LiI in Fm-3m; vdW-DF3-opt2; cell volume V (8 atoms) 208.9 Å³; volume per atom 26.11 Å³
BaLa2O2 in I4/mmm; DFT (r2SCAN); cell volume V (Z = 2) 339.5 Å³